{"compound": "Ti₂RhCu₂Ge₂Si₂", "space_group": "Cmce, #64", "method": "r2SCAN", "cell volume V [Å³]": 512.3, "number of formula units Z": 4}
{"compound": "lanthanum copper silicide (La₂CuSi₂)", "space_group": "Cmcm, #63", "method": "PBEsol", "cell volume (20 atoms) [Å³]": 444.2}
{"compound": "Cd₃Zn₂Te₃Se₂", "space_group": "Cm, #8", "method": "HISS", "cell volume [Å³]": 589.8, "number of formula units Z": 2, "volume per atom [Å³]": 29.49}
{"compound": "CuAu-ordered AgInS₂", "method": "PBEsol", "volume of the unit cell [Å³]": 95.21, "number of atoms in the cell": 4}
{"compound": "SnGa4Te7", "space_group": "P-3m1", "method": "PBE+D3(BJ)", "cell volume [Å³]": 320.8, "number of formula units Z": 1}
{"compound": "zirconium hafnium titanium silicide (ZrHf₂TiSi₄)", "space_group": "Pmm2, #25", "method": "PBEsol", "cell volume V (8 atoms) [Å³]": 132.9, "volume per atom [Å³]": 16.61}
{"compound": "intermetallic Pt₅Ni₃", "space_group": "R3̄m, #166", "method": "PBEsol", "unit cell volume (hexagonal axes, 24 atoms) [Å³]": 325.3}
{"compound": "CaZn(SO4)2", "space_group": "C2/m", "method": "HSE06", "cell volume V (24 atoms) [Å³]": 302.6}
{"compound": "intermetallic RuCuAl₄", "space_group": "P4/nbm, #125", "method": "PET-OMAD-S (machine-learned potential)", "volume of the conventional unit cell (Z = 2) [Å³]": 181.1, "volume per atom [Å³]": 15.09}
{"compound": "MgMnRu4Ga2", "space_group": "P4/mmm", "method": "r2SCAN", "cell volume V (Z = 1) [Å³]": 109.0, "volume per atom [Å³]": 13.63}
{"compound": "silver scandium aluminum oxide (Ag₃ScAl₂O₆)", "space_group": "C2/m, #12", "method": "LDA", "cell volume [Å³]": 274.2, "number of formula units Z": 2}
{"compound": "CaPdTeO₆", "space_group": "P312, #149", "method": "PBEsol", "cell volume (9 atoms) [Å³]": 116.0, "volume per atom [Å³]": 12.88}
{"compound": "orthorhombic LaTiO₃", "space_group": "Pnma, #62", "method": "r2SCANh", "unit-cell volume [Å³]": 249.2, "number of atoms in the cell": 20}
{"compound": "TaPt5", "space_group": "P-62m", "method": "PET-OMat-S (machine-learned potential)", "cell volume [Å³]": 94.91, "number of formula units Z": 1}
{"compound": "RbSO₂F", "space_group": "Cm, #8", "method": "r2SCAN", "volume of the conventional unit cell (Z = 2) [Å³]": 179.2, "volume per atom [Å³]": 17.92}
{"compound": "Nb5Ge3", "space_group": "I4/mcm", "method": "r2SCAN", "volume of the conventional unit cell [Å³]": 537.6, "number of atoms in the cell": 32}
{"compound": "intermetallic CoPt₂Ni₄", "space_group": "R3m, #160", "method": "r2SCAN", "cell volume V (hexagonal axes) [Å³]": 259.5, "number of atoms in the cell": 21}
{"compound": "intermetallic ScTi₄Cu", "space_group": "P4/mmm, #123", "method": "PET-MAD-S 1.6 (machine-learned potential)", "remark": "doubtful: it relaxed to a cell whose proportions differ from the given one's by over 8%", "unit-cell volume (Z = 1) [Å³]": 104.8}
{"compound": "Sc3YBN5", "space_group": "R3m", "method": "PBE", "conventional cell volume (hexagonal axes) [Å³]": 327.4, "number of atoms in the cell": 30}
{"compound": "Sc2BiSe", "space_group": "R3m", "method": "r2SCAN", "cell volume (hexagonal axes) [Å³]": 285.7, "number of formula units Z": 3}
{"compound": "titanium platinum nickel silicide (TiPt₂NiSi₄)", "space_group": "Pm, #6", "method": "PET-OMat-S (machine-learned potential)", "unit cell volume [Å³]": 117.6, "number of atoms in the cell": 8}
{"compound": "Rb2B2Se7", "space_group": "C2/c", "method": "r2SCAN+rVV10", "cell volume [Å³]": 1209, "number of formula units Z": 4}
{"compound": "barium tin titanium oxide (Ba₂SnTiO₆)", "space_group": "Fm3̄m, #225", "method": "SevenNet-l3i5 (machine-learned potential)", "unit cell volume [Å³]": 555.7, "number of atoms in the cell": 40}
{"compound": "ordered Sb₂Se₁.₅Te₁.₅", "space_group": "C2/m, #12", "method": "PET-OMat-S (machine-learned potential)", "conventional cell volume [Å³]": 656.2, "number of atoms in the cell": 20}